{"formula": "PdSn", "sg": "No. 194", "xc": "rVV10", "lowest optical phonon at the zone centre (negative if imaginary) [cm⁻¹]": 93.21}
{"formula": "Pb2Fe2OS2F2", "sg": "I4/mmm", "case": "at 2 GPa", "xc": "PET-OMat-S (machine-learned potential)", "lowest optical phonon at the zone centre (negative if imaginary) [cm⁻¹]": 43.04}
{"formula": "In₆NP₂As₃", "sg": "No. 156", "case": "-2% biaxial strain in the (0001) plane", "xc": "r²SCAN", "lowest optical phonon at the zone centre (negative if imaginary) [cm⁻¹]": 28.44}
{"formula": "RaMgAsH", "sg": "No. 156", "xc": "HSE06", "lowest optical phonon at the zone centre (negative if imaginary) [cm⁻¹]": 86.64}
{"formula": "NiPdZn2As2", "sg": "P-4m2", "xc": "PET-OMat-S (machine-learned potential)", "lowest optical phonon at the zone centre (negative if imaginary) [cm⁻¹]": 63.11}
{"formula": "BaAu₂InSn", "sg": "No. 119", "xc": "PBEsol", "lowest optical phonon at the zone centre (negative if imaginary) [cm⁻¹]": 50.38}
{"formula": "KLuO2", "sg": "P63/mmc", "xc": "PBE0", "lowest optical phonon at the zone centre (negative if imaginary) [cm⁻¹]": 40.44}
{"formula": "Sr₂TiO₃F₂", "sg": "No. 129", "xc": "r²SCAN", "lowest optical phonon at the zone centre (negative if imaginary) [cm⁻¹]": 53.79, "mean electronic relative permittivity": 3.400, "long-wavelength refractive index (mean over directions)": 1.844, "birefringence (extraordinary less ordinary index)": -0.148}
{"formula": "SiC", "sg": "No. 156", "xc": "Vashishta (force field)", "lowest optical phonon at the zone centre (negative if imaginary) [cm⁻¹]": 152.2}
{"formula": "BeZn₃Te₄", "sg": "No. 215", "case": "-1.5% biaxial strain in the (001) plane", "xc": "BLYP+D3(BJ)-ATM", "lowest optical phonon at the zone centre (negative if imaginary) [cm⁻¹]": 51.26, "mean electronic relative permittivity": 8.358, "long-wavelength refractive index (mean over directions)": 2.891, "birefringence (extraordinary less ordinary index)": 0.038}
{"formula": "Zr2AuGa", "sg": "Cmmm", "xc": "PET-OMat-S (machine-learned potential)", "lowest optical phonon at the zone centre (negative if imaginary) [cm⁻¹]": 52.58}
{"formula": "Sr₄La₂AlInO₂", "sg": "No. 139", "case": "on the lattice of Ca4La2AlInO2", "xc": "HSE06", "lowest optical phonon at the zone centre (negative if imaginary) [cm⁻¹]": -39.88}
{"formula": "Ga₂Al₃PAs₄", "sg": "No. 160", "xc": "PET-OMat-S (machine-learned potential)", "lowest optical phonon at the zone centre (negative if imaginary) [cm⁻¹]": 48.51}
{"formula": "Cs₂CdS₂", "sg": "No. 72", "case": "-1.6% biaxial strain in the (010) plane", "xc": "PBEsol", "lowest optical phonon at the zone centre (negative if imaginary) [cm⁻¹]": 39.68, "mean electronic relative permittivity": 4.247, "long-wavelength refractive index (mean over directions)": 2.061}
{"formula": "L12 Pd₃Ag", "case": "-2.25% biaxial strain in the (001) plane, other dimensions held", "xc": "HSE06", "lowest optical phonon at the zone centre (negative if imaginary) [cm⁻¹]": 150.4}
{"formula": "In₅P₂As₃", "sg": "No. 119", "xc": "PBEsol", "lowest optical phonon at the zone centre (negative if imaginary) [cm⁻¹]": 43.20, "mean lattice thermal conductivity at 300 K [W/(m K)]": 19.43, "lattice thermal conductivity across the c axis at 300 K [W/(m K)]": 21.95, "mean lattice thermal conductivity at 300 K with a single isotope of each element [W/(m K)]": 19.46}
{"formula": "ZrRuCoAl", "sg": "No. 216", "xc": "PET-OMat-S (machine-learned potential)", "lowest optical phonon at the zone centre (negative if imaginary) [cm⁻¹]": 210.5}
{"formula": "gamma-Si3N4", "sg": "Fd-3m", "case": "+1.8% shear strain between [001] and [110]", "xc": "r2SCAN+D3(BJ)", "lowest optical phonon at the zone centre (negative if imaginary) [cm⁻¹]": 319.5, "mean electronic relative permittivity": 4.882, "long-wavelength refractive index (mean over directions)": 2.209, "experimental value": "unstrained Si3N4 (amorphous): electronic permittivity = 3.8; unstrained Si3N4 (phase not stated): refractive index = 2.1 (single crystal, 298 K, bulk crystalline)"}
{"formula": "V₄C₂SnPb", "sg": "No. 187", "xc": "PBEsol", "lowest optical phonon at the zone centre (negative if imaginary) [cm⁻¹]": 56.89}
{"formula": "Mg₂Zn₂STe₃", "sg": "No. 25", "case": "+2% uniaxial strain along [100]", "xc": "PBEsol", "lowest optical phonon at the zone centre (negative if imaginary) [cm⁻¹]": 45.20}
{"formula": "BeCd₂Zn₅S₈", "sg": "No. 160", "xc": "r²SCAN", "lowest optical phonon at the zone centre (negative if imaginary) [cm⁻¹]": 26.85, "mean lattice thermal conductivity at 300 K [W/(m K)]": 6.761, "lattice thermal conductivity across the c axis at 300 K [W/(m K)]": 7.562, "lattice thermal conductivity along the c axis at 300 K [W/(m K)]": 5.159, "mean lattice thermal conductivity at 300 K with a single isotope of each element [W/(m K)]": 7.045}
{"formula": "Al₃InAs₄", "sg": "No. 215", "case": "at 6 GPa", "xc": "r²SCAN", "lowest optical phonon at the zone centre (negative if imaginary) [cm⁻¹]": 65.34, "mean electronic relative permittivity": 8.663, "long-wavelength refractive index (mean over directions)": 2.943, "birefringence (extraordinary less ordinary index)": 0.000}
{"formula": "BaInGeH", "sg": "No. 156", "xc": "r²SCAN", "lowest optical phonon at the zone centre (negative if imaginary) [cm⁻¹]": 88.22}
{"formula": "Ta₂VMoGa₂", "sg": "No. 115", "case": "on the lattice of Hf2VMoGa2", "xc": "PET-OMat-S (machine-learned potential)", "lowest optical phonon at the zone centre (negative if imaginary) [cm⁻¹]": 56.70}
{"formula": "Ag2ZnTiTe4", "sg": "I-4", "xc": "SevenNet-l3i5 (machine-learned potential)", "lowest optical phonon at the zone centre (negative if imaginary) [cm⁻¹]": 23.59}
{"formula": "Cu4As", "sg": "I4/m", "case": "+2.4% uniaxial strain along [110]", "xc": "PBEsol", "lowest optical phonon at the zone centre (negative if imaginary) [cm⁻¹]": 115.1}
{"formula": "TaTi₂AlB", "sg": "No. 123", "xc": "LDA", "lowest optical phonon at the zone centre (negative if imaginary) [cm⁻¹]": 146.2}
{"formula": "Zn₈SeTe₇", "sg": "No. 156", "case": "-2% biaxial strain in the (10-10) plane", "xc": "HSE06", "lowest optical phonon at the zone centre (negative if imaginary) [cm⁻¹]": 20.45}
{"formula": "Heusler TiPd2Sn", "sg": "Fm-3m", "xc": "PBEsol+D3(BJ)-ATM", "lowest optical phonon at the zone centre (negative if imaginary) [cm⁻¹]": 98.99}
{"formula": "Ag2CdGeSeTe3", "sg": "Cm", "case": "+2% uniaxial strain along [100]", "xc": "PBEsol", "lowest optical phonon at the zone centre (negative if imaginary) [cm⁻¹]": 26.81}
{"formula": "PtAu", "sg": "No. 166", "xc": "LDA", "lowest optical phonon at the zone centre (negative if imaginary) [cm⁻¹]": 69.84}
{"formula": "InN", "sg": "F-43m", "case": "-4.5% biaxial strain in the (110) plane, other dimensions held", "xc": "PBEsol", "lowest optical phonon at the zone centre (negative if imaginary) [cm⁻¹]": 512.1}